Q: What does r²SCAN give for BiZn2ScO6 in R3 (remark: signs depend on the cell's orientation)?
A: The purely electronic Pockels coefficient r13 is 1.33 pm/V, the purely electronic Pockels coefficient r51 is 1.38 pm/V, the purely electronic Pockels coefficient r22 is 0.54 pm/V, the purely electronic Pockels coefficient r41 is 0.00 pm/V, the purely electronic Pockels coefficient r11 is -0.32 pm/V and the purely electronic Pockels coefficient r33 is -0.35 pm/V.

Q: What does r²SCAN give for Mg3Zr2In3 in Pmmm?
A: The Drude plasma energy ħΩ_p is 4.25 eV, the square root of the mean-square Fermi velocity is 6.49 ×10⁵ m/s, the ρ·λ is 18.9 ×10⁻¹⁶ Ω m², the ωp,min is 4.07 eV, the largest principal plasma frequency is 4.40 eV and the resistivity–mean free path product along the best axis is 16.1 ×10⁻¹⁶ Ω m².

Q: What does optPBE-vdW give for Zr2ZnSi in P4/mmm?
A: The electronic density of states near the Fermi level (within about 0.2 eV) is 0.820 states/eV per atom and the mean carrier speed at the Fermi energy is 3.884 10⁵ m/s.

Q: What does r²SCAN give for V2AgAl in P4/mmm?
A: The average volume per atom is 15.1 Å³ per atom.

Task: estimate the r2SCAN+SOC result for HgCdS2 in P3m1 (remark: The undoped crystal's own electrons and holes change the coefficient by 10 μV/K or more up to 10¹⁸ per cm³ at 600 K and up to 10¹⁹ at 900 K, and the second set's often at heavier doping and lower temperature too. Those values, of which some even have their sign reversed, hang on the gap, and on giving electrons and holes the same relaxation time. r2SCAN usually makes a gap too narrow. HSE06 gives these bands a gap of 1.17 eV).
Answer: intrinsic a-axis thermopower at 600 K -385 μV K⁻¹, intrinsic a-axis thermopower at 900 K -246 μV K⁻¹, thermoelectric power of the undoped crystal parallel to the c axis at 600 K -428 μV K⁻¹ and thermoelectric power of the undoped crystal parallel to the c axis at 900 K -284 μV K⁻¹

Q: What does HSE give for lithium incorporated on the magnesium sublattice (LiMg) in Mg2SiO4 in P-3m1 (3f site at (0.5, 0, 0.5)) (remark: further charges may be stable)?
A: The ε(0/-1) − Ev is 0.94 eV and the Ec − ε(0/-1) is 5.73 eV.

Task: estimate the r²SCAN result for Y2ScGaO in P4/mmm.
Answer: enthalpy of formation -1.56 eV atom⁻¹

Q: What does r²SCAN give for Lu2TiO5 in C2/c?
A: The hole eff. mass (19° from [101]) is 2.2 m₀, the hole effective mass along [010] is 4.9 m₀ and the hole eff. mass (7° from [10−1]) is 5.1 m₀.

Q: What does GGA-PBEsol give for La3NdTe4Cl4 in P-1?
A: The enthalpy of formation is -1.98 eV atom⁻¹.

Q: What does r2SCAN+rVV10 give for Fm-3m YP(100) grown on I4/mmm KAgO(110) (remark: this method failed a lab check: work of separation)?
A: The work of separation is 0.708 J/m^2.

Task: estimate the r2SCAN+rVV10 result for CsTlNpSe3 in P2_1/m.
Answer: energy above the convex hull 0.0 meV atom⁻¹, E_coh 4.04 eV atom⁻¹, density 6.80 g/cc and energy of formation including the spin-orbit interaction -1.324 eV atom⁻¹

Q: What does r²SCAN give for MgRuO4 in P2/c?
A: The C44 is 71.5 GPa, the C55 is 85.4 GPa, the C66 is 64.0 GPa, the C15 is 21.6 GPa, the C25 is -8.0 GPa and the C35 is 14.5 GPa.

Q: What does r²SCAN give for Ni3Al9Si in P6_3/mmc?
A: The resistivity × MFP, worst axis is 16.2 ×10⁻¹⁶ Ω m².

Q: What does r²SCAN give for CaPdGa in P-62m?
A: The unscreened Drude ħω_p is 4.73 eV, the unscreened plasma energy (minimum over polarisation directions) is 4.45 eV, the first (lowest) plasmon energy is 12.68 eV, the −ε1/ε2 at 633 nm is 0.82, the solar absorptivity of the opaque material is 34 % and the luminous transmittance of a 10 nm thick film is 41 %.

Q: What does r²SCAN give for NbMoRh6 in P4/mmm?
A: The average QTAIM charge of Nb is 1.49 e, the average QTAIM charge of Mo is 1.04 e and the average QTAIM charge of Rh is -0.42 e.

Task: estimate the PET-OMAD-S (machine-learned potential) result for Sn3Si5Ge8 in R3m.
Answer: lowest zone-center optical phonon frequency (negative if imaginary) 25.76 1/cm, average κL at 300 K 13.16 W m-1 K-1, κ_lat ⊥ c at 300 K 16.05 W m-1 K-1, c-axis κ_lat at 300 K 7.373 W m-1 K-1 and lattice thermal conductivity (κxx + κyy + κzz)/3 at 300 K with one isotope per element 14.50 W m-1 K-1

Q: What does r²SCAN give for Er on CdTe(110)?
A: The specific interface energy γi is -2.09 J/m^2.

Task: estimate the DD-RSH-CAM result for a scandium self-interstitial (Sc_i) in YSc3O6 in Ia-3.
Answer: full width at half maximum of the emission band at 300 K for hole capture at charge +2 0.62 eV

Q: What does r²SCAN give for the (20-21) surface of HfZr3N2 in P-3m1?
A: The surface energy is 1.62 J/m^2.

Q: What does GGA-PBEsol give for Na4AgCl5 in R-3m?
A: The average volume per atom is 21.6 Å³ per atom.

Q: What does r²SCAN give for Fe5Co2 in I4/mmm?
A: The unscreened Drude ħω_p is 6.27 eV, the unscreened plasma energy (minimum over polarisation directions) is 6.08 eV, the first (lowest) plasmon energy is 7.00 eV, the −ε1/ε2 at 633 nm is 0.07, the solar absorptivity of the opaque material is 39 % and the luminous transmittance of a 10 nm thick film is 24 %.

Q: What does r²SCAN give for K3Sc3ZrS8 in R-3m?
A: The average volume per atom is 24.3 Å³ per atom.

Q: What does HSE06+SOC give for positive charge carriers (holes) in Sr6Cu(CN2)2N3 in P2_1/c (remark: The holes are so heavy that they may hop rather than move in bands, which the calculation assumes)?
A: The thermoelectric power (TEP) at 300 K with doping of 1e+18 per cubic centimetre is 765 μV K⁻¹, the thermoelectric power (TEP) at 300 K with doping of 1e+19 per cubic centimetre is 566 μV K⁻¹, the thermoelectric power (TEP) at 300 K with doping of 1e+20 per cubic centimetre is 368 μV K⁻¹ and the thermoelectric power (TEP) at 300 K with doping of 1e+21 per cubic centimetre is 166 μV K⁻¹.

Q: What does r²SCAN give for Fe3Ir in R-3m?
A: The resistivity × MFP, worst axis is 13.4 ×10⁻¹⁶ Ω m² and the transport spin polarisation is 42 %.

Q: What does r2SCAN+rVV10 give for Fm-3m SrO(100) grown on R-3m BaGeF6(10-10)?
A: The work of separation is 0.45 J/m^2, the shortest nearest-neighbor distance across the interface is 2.64 angstrom and the interfacial dipole energy is -1.23 eV.

Q: What does r2SCAN+rVV10 give for Pm-3m CuAu3(110) grown on Pnma Bi2S3(100)?
A: The shortest nearest-neighbor distance across the interface is 2.23 angstrom.

Task: estimate the r²SCAN result for Cu3TiTe2Se2 in Cmm2.
Answer: calculated E_gap 0.00 eV

Task: estimate the r2SCAN+SOC result for DyCuPb in P6_3mc (remark: The undoped crystal's own electrons and holes change the coefficient by 10 μV/K or more up to 10²⁰ per cm³ at 300 K, up to 10²⁰ at 600 K and up to 10²¹ at 900 K, and the second set's often at heavier doping and lower temperature too. Those values, of which some even have their sign reversed, hang on the overlap, and on giving electrons and holes the same relaxation time. r2SCAN can close a real gap. In the DFT code and without spin-orbit coupling, HSE06 gives these bands no gap).
Answer: intrinsic a-axis thermopower at 300 K -15 μV K⁻¹, intrinsic a-axis thermopower at 600 K -26 μV K⁻¹, intrinsic a-axis thermopower at 900 K -33 μV K⁻¹, thermoelectric power of the undoped crystal parallel to the c axis at 300 K -20 μV K⁻¹, thermoelectric power of the undoped crystal parallel to the c axis at 600 K -35 μV K⁻¹ and thermoelectric power of the undoped crystal parallel to the c axis at 900 K -41 μV K⁻¹

Task: estimate the r2SCAN+SOC result for BaCaO2 in Pnma.
Answer: valence-band spin splitting 0.00 meV, valence-band spin-splitting coefficient α 0.00 eV Å, conduction-band spin splitting 0.00 meV and conduction band spin splitting parameter αc 0.00 eV Å

Q: What does r2SCAN+rVV10 give for R-3m CdCl2(0001) grown on P2_1/m TiS3(001), coincidence cell 2?
A: The work of separation is 0.251 J/m^2, the shortest nearest-neighbor distance across the interface is 3.55 angstrom and the interfacial dipole energy is 0.0139 eV.

Q: What does r²SCAN give for ScNi3Si2 in P6/mmm?
A: The shear modulus is 99 GPa and the elastic modulus is 250 GPa.

Q: What does r2SCAN+U give for Na3FeO3 in Cc?
A: The shear modulus is 28.5 GPa, the elastic modulus is 73.9 GPa, the transverse contraction ratio is 0.30, the density is 3.00 g/cc, the hydrostatic bulk modulus is 59.6 GPa and the universal anisotropy is 0.32.